First-principles data

compound & symmetry & method & result \\
\hline
trigonal Bi$_6$PtNi$_2$ & P-31m, no. 162 & r²SCAN+rVV10 & volume of the conventional unit cell (9 atoms) 221.3 Å³ \\
RuCo4Si10 & C2/m & PET-OMat-S (machine-learned potential) & volume of the conventional unit cell (Z = 2) 396.1 Å³; volume per atom 13.20 Å³ \\
rhombohedral In$_2$Mg$_3$O$_6$ & R3m, no. 160 & SevenNet-l3i5 (machine-learned potential) & volume of the conventional unit cell (hexagonal axes, Z = 3) 435.1 Å³; volume per atom 13.18 Å³ \\
tetragonal V$_4$SnO$_9$ & P4/n, no. 85 & r²SCAN+U & volume of the conventional unit cell 345.2 Å³; number of atoms in the cell 28; volume per atom 12.33 Å³ \\
IrPtGeSi & Pmc21 & MACE-MPA-0 (machine-learned potential) & volume of the conventional unit cell (8 atoms) 124.7 Å³; volume per atom 15.59 Å³ \\
monoclinic tungsten mononitride (WN) & C2/m, no. 12 & DFT (PBE) & volume of the conventional unit cell 95.36 Å³; number of formula units Z 4 \\
orthorhombic Pd$_3$Cs$_2$S$_4$ & Fmmm, no. 69 & DFT (r2SCAN) & volume of the conventional unit cell 973.1 Å³; number of atoms in the cell 36; volume per atom 27.03 Å³ \\
tetragonal WRh$_2$O$_6$ & P4$_2$/mnm, no. 136 & B3LYP & volume of the conventional unit cell 198.5 Å³; number of atoms in the cell 18 \\
trigonal RhTeI & P3m1, no. 156 & r²SCAN+D4 & volume of the conventional unit cell (Z = 1) 84.12 Å³ \\
orthorhombic Pd$_2$La$_7$S$_2$ & Imm2, no. 44 & DFT (r2SCAN) & volume of the conventional unit cell 630.7 Å³; number of atoms in the cell 22 \\
In3AlAsSb3 & Cm & DFT (PBEsol) & volume of the conventional unit cell 506.6 Å³; number of formula units Z 2 \\
rock-salt LaAs & Fm-3m & BLYP & volume of the conventional unit cell 250.6 Å³; number of formula units Z 4; volume per atom 31.33 Å³ \\
cubic AuSr$_2$Sb & Fm-3m, no. 225 & DFT (PBEsol) & volume of the conventional unit cell 467.4 Å³; number of formula units Z 4; volume per atom 29.21 Å³ \\
monoclinic InCu$_2$IrSc$_4$ & C2/m, no. 12 & DFT (r2SCAN) & volume of the conventional unit cell 292.0 Å³; number of atoms in the cell 16 \\
hexagonal Tl$_2$HgLa$_3$Li$_3$ & P-62m, no. 189 & DFT (r2SCAN) & volume of the conventional unit cell (Z = 1) 248.6 Å³ \\
rhombohedral GaIn$_2$ScN$_4$ & R-3m, no. 166 & DFT (PBEsol) & volume of the conventional unit cell (hexagonal axes) 274.9 Å³; number of formula units Z 3 \\
LiTmZrSe4 & P4122 & r²SCAN+rVV10 & volume of the conventional unit cell (28 atoms) 709.5 Å³; volume per atom 25.34 Å³ \\
LiIBr2 & P63/mmc, hexagonal & DFT (LDA) & volume of the conventional unit cell (Z = 2) 228.8 Å³ \\
cubic zirconia & Fm-3m, no. 225 & DFT (PBE) & volume of the conventional unit cell 133.8 Å³; number of atoms in the cell 12; volume per atom 11.15 Å³ \\
C8H17N3O5 & P21 & r²SCAN+rVV10 & volume of the conventional unit cell 547.1 Å³; number of atoms in the cell 66 \\
rhombohedral Cu$_5$Co$_{13}$Y$_6$ & R-3m, no. 166 & DFT (PBEsol) & volume of the conventional unit cell (hexagonal axes) 1014 Å³; number of atoms in the cell 72; volume per atom 14.08 Å³ \\
cubic Fe$_4$CoZnO$_8$ & F-43m, no. 216 & r²SCAN+U & volume of the conventional unit cell (Z = 4) 604.2 Å³ \\
trigonal Al$_2$NP & P3m1, no. 156 & PET-OMAD-S (machine-learned potential) & volume of the conventional unit cell (Z = 1) 59.90 Å³ \\
orthorhombic InCuAg$_2$ & Pmm2, no. 25 & PET-MAD-S 1.6 (machine-learned potential) & volume of the conventional unit cell 134.6 Å³; number of atoms in the cell 8 \\